| Crystal | Symmetry | Functional | Result | measured |
|---|---|---|---|---|
| AlNi6Ge | P4/mmm, tetragonal | r²SCAN | E_above_hull 2 meV per atom; cohesive energy of the solid 4.76 eV per atom; electronic DOS g(EF) 0.66 per eV per atom; γ_band 12.56 mJ/(mol K²); crystal density 8.53 g cm⁻³ | - |
| Ga3RhY3Ge2 | P-62m, hexagonal | r²SCAN | E_above_hull 0.0 meV per atom; cohesive energy of the solid 4.69 eV per atom; electronic DOS g(EF) 0.25 per eV per atom; γ_band 5.40 mJ/(mol K²); crystal density 6.84 g cm⁻³ | - |
| ordered CoIn0.5Ga0.5 | P4/mmm, tetragonal | r²SCAN | E_above_hull 121 meV per atom; cohesive energy of the solid 3.65 eV per atom; electronic DOS g(EF) 0.43 per eV per atom; γ_band 2.02 mJ/(mol K²); crystal density 9.29 g cm⁻³ | - |
| InY2CaN | P4/mmm, tetragonal | r²SCAN | E_above_hull 13 meV per atom; cohesive energy of the solid 4.61 eV per atom; electronic DOS g(EF) 0.08 per eV per atom; γ_band 0.95 mJ/(mol K²); crystal density 5.10 g cm⁻³ | - |
| RhW2 | I4/mmm, tetragonal | r²SCAN | E_above_hull 110 meV per atom; cohesive energy of the solid 7.15 eV per atom; electronic DOS g(EF) 0.35 per eV per atom; γ_band 2.49 mJ/(mol K²); crystal density 17.23 g cm⁻³; heat of formation with spin-orbit effects included -0.015 eV per atom | - |
| CoCaB4 | Pbam, orthorhombic | r²SCAN | E_above_hull 53 meV per atom; cohesive energy of the solid 5.63 eV per atom; electronic DOS g(EF) 0.13 per eV per atom; γ_band 1.86 mJ/(mol K²); crystal density 4.23 g cm⁻³ | - |
| CaSr9Ba2 | P4/mmm, tetragonal | r²SCAN | E_above_hull 23 meV per atom; cohesive energy of the solid 1.85 eV per atom; electronic DOS g(EF) 0.84 per eV per atom; γ_band 23.9 mJ/(mol K²); crystal density 2.64 g cm⁻³ | - |
| Pu3NaCs4Br12 | C2/m, monoclinic | r²SCAN+U | E_above_hull 0.0 meV per atom; electronic DOS g(EF) 0.50 per eV per atom; γ_band 23.6 mJ/(mol K²); crystal density 4.68 g cm⁻³; density of states at the Fermi energy including spin-orbit interaction 0.52 per eV per atom | - |
| ordered Ga0.5Al0.5Bi | R3m, rhombohedral | r²SCAN+rVV10 | E_above_hull 18 meV per atom; cohesive energy of the solid 2.95 eV per atom; electronic DOS g(EF) 0.007 per eV per atom; γ_band 0.032 mJ/(mol K²); crystal density 6.74 g cm⁻³; heat of formation with spin-orbit effects included 0.049 eV per atom | - |
| BiPtBa | P-6m2, hexagonal | r²SCAN+rVV10 | E_above_hull 15 meV per atom; cohesive energy of the solid 4.49 eV per atom; electronic DOS g(EF) 0.76 per eV per atom; γ_band 5.37 mJ/(mol K²); crystal density 9.74 g cm⁻³; heat of formation with spin-orbit effects included -0.808 eV per atom | - |
| Zn5AgNi4 | P4/mmm, tetragonal | r²SCAN | E_above_hull 12 meV per atom; cohesive energy of the solid 3.09 eV per atom; electronic DOS g(EF) 0.32 per eV per atom; γ_band 7.5 mJ/(mol K²); crystal density 8.99 g cm⁻³ | - |
| Cu2Rb3Br2Cl5 | I4/mmm, tetragonal | r²SCAN+U+rVV10 | E_above_hull 32 meV per atom; electronic DOS g(EF) 0.15 per eV per atom; γ_band 4.2 mJ/(mol K²); crystal density 3.83 g cm⁻³ | - |
| AgCuPd14 | Amm2, orthorhombic | r²SCAN | E_above_hull 24 meV per atom; cohesive energy of the solid 4.01 eV per atom; electronic DOS g(EF) 1.07 per eV per atom; γ_band 40.2 mJ/(mol K²); crystal density 11.55 g cm⁻³ | - |
| Sc3Y | Imm2, orthorhombic | r²SCAN | E_above_hull 40 meV per atom; cohesive energy of the solid 4.01 eV per atom; electronic DOS g(EF) 0.85 per eV per atom; γ_band 8.00 mJ/(mol K²); crystal density 3.43 g cm⁻³ | - |
| kappa-phase FeW4Hf9 | - | r²SCAN | E_above_hull 45 meV per atom; cohesive energy of the solid 6.75 eV per atom; electronic DOS g(EF) 0.93 per eV per atom; γ_band 30.7 mJ/(mol K²); crystal density 14.46 g cm⁻³; heat of formation with spin-orbit effects included -0.054 eV per atom | - |
| As2Se3 | P-31c | r²SCAN+rVV10 | E_above_hull 120 meV per atom; cohesive energy of the solid 2.86 eV per atom; electronic DOS g(EF) 0.02 per eV per atom; γ_band 0.30 mJ/(mol K²); crystal density 5.29 g cm⁻³ | As2Se3 (amorphous, glass): density 4.64 g/cm³; As2Se3 (phase not stated): cohesive energy 2.93 eV per atom (heats of formation) |
| Ba2AuZn3 | Fmmm | r²SCAN | E_above_hull 33 meV per atom; cohesive energy of the solid 2.38 eV per atom; electronic DOS g(EF) 0.56 per eV per atom; γ_band 7.86 mJ/(mol K²); crystal density 6.59 g cm⁻³; heat of formation with spin-orbit effects included -0.399 eV per atom | - |
| NiRhTe4 | C2/m | r²SCAN+rVV10 | E_above_hull 9 meV per atom; cohesive energy of the solid 3.81 eV per atom; electronic DOS g(EF) 0.37 per eV per atom; γ_band 5.16 mJ/(mol K²); crystal density 7.92 g cm⁻³; heat of formation with spin-orbit effects included -0.351 eV per atom | - |
| Co2WTi3 | P4/mmm, tetragonal | r²SCAN | E_above_hull 63 meV per atom; cohesive energy of the solid 5.47 eV per atom; electronic DOS g(EF) 0.71 per eV per atom; γ_band 10.08 mJ/(mol K²); crystal density 8.65 g cm⁻³; heat of formation with spin-orbit effects included -0.223 eV per atom | - |
| Sc2NiN2 | I4/mmm, tetragonal | r²SCAN | E_above_hull 135 meV per atom; cohesive energy of the solid 6.07 eV per atom; electronic DOS g(EF) 0.15 per eV per atom; γ_band 1.80 mJ/(mol K²); crystal density 5.01 g cm⁻³ | - |
| CsCl-type AlY | - | r²SCAN | E_above_hull 41 meV per atom; cohesive energy of the solid 4.29 eV per atom; electronic DOS g(EF) 0.32 per eV per atom; γ_band 1.48 mJ/(mol K²); crystal density 4.12 g cm⁻³ | AlY (Cmcm): density 3.921 g/cm³ (X-ray density) |
| Zn6PtNiSr2 | Fm-3m, cubic | r²SCAN | E_above_hull 79 meV per atom; cohesive energy of the solid 2.61 eV per atom; electronic DOS g(EF) 0.31 per eV per atom; γ_band 7.3 mJ/(mol K²); crystal density 6.48 g cm⁻³; heat of formation with spin-orbit effects included -0.334 eV per atom | - |
| PtIr2Zr | P4/mmm, tetragonal | r²SCAN | E_above_hull 9 meV per atom; cohesive energy of the solid 7.30 eV per atom; electronic DOS g(EF) 0.42 per eV per atom; γ_band 3.96 mJ/(mol K²); crystal density 17.78 g cm⁻³; heat of formation with spin-orbit effects included -0.884 eV per atom | - |
| ZnMn2V | P4/mmm, tetragonal | r²SCAN | E_above_hull 0.0 meV per atom; cohesive energy of the solid 3.40 eV per atom; electronic DOS g(EF) 0.22 per eV per atom; γ_band 2.12 mJ/(mol K²); crystal density 6.68 g cm⁻³ | - |
| Al4Ga3AuLa2 | P-4m2, tetragonal | r²SCAN | E_above_hull 41 meV per atom; cohesive energy of the solid 4.03 eV per atom; electronic DOS g(EF) 0.23 per eV per atom; γ_band 5.5 mJ/(mol K²); crystal density 6.43 g cm⁻³; heat of formation with spin-orbit effects included -0.625 eV per atom | - |
| RhY5S4 | I4/mmm, tetragonal | r²SCAN | E_above_hull 38 meV per atom; cohesive energy of the solid 5.73 eV per atom; electronic DOS g(EF) 0.44 per eV per atom; γ_band 10.3 mJ/(mol K²); crystal density 5.19 g cm⁻³ | - |
| Ti2CoCu | P4/mmm | r²SCAN | E_above_hull 51 meV per atom; cohesive energy of the solid 4.72 eV per atom; electronic DOS g(EF) 0.51 per eV per atom; γ_band 4.80 mJ/(mol K²); crystal density 6.52 g cm⁻³ | - |
| La2BaSb2 | P4/mbm, tetragonal | r²SCAN+rVV10 | E_above_hull 110 meV per atom; cohesive energy of the solid 4.44 eV per atom; electronic DOS g(EF) 0.76 per eV per atom; γ_band 8.95 mJ/(mol K²); crystal density 6.27 g cm⁻³; heat of formation with spin-orbit effects included -1.185 eV per atom | - |
| Cu2EuCaSb2 | P-3m1, trigonal | r²SCAN | E_above_hull 0.0 meV per atom; cohesive energy of the solid 3.67 eV per atom; electronic DOS g(EF) 0.14 per eV per atom; γ_band 1.98 mJ/(mol K²); crystal density 6.49 g cm⁻³; heat of formation with spin-orbit effects included -0.814 eV per atom | - |
| Rb2ScPaSe4 | P2/m | r²SCAN+rVV10 | E_above_hull 32 meV per atom; cohesive energy of the solid 4.63 eV per atom; electronic DOS g(EF) 0.38 per eV per atom; γ_band 7.12 mJ/(mol K²); crystal density 5.47 g cm⁻³; heat of formation with spin-orbit effects included -1.686 eV per atom | - |
| ZnIr2 | C2/m, monoclinic | r²SCAN | E_above_hull 61 meV per atom; cohesive energy of the solid 5.34 eV per atom; electronic DOS g(EF) 0.76 per eV per atom; γ_band 5.40 mJ/(mol K²); crystal density 17.73 g cm⁻³; heat of formation with spin-orbit effects included -0.100 eV per atom | - |
| Sc4YS5 | Immm, orthorhombic | r²SCAN | E_above_hull 29 meV per atom; cohesive energy of the solid 5.62 eV per atom; electronic DOS g(EF) 0.51 per eV per atom; γ_band 12.0 mJ/(mol K²); crystal density 3.87 g cm⁻³ | - |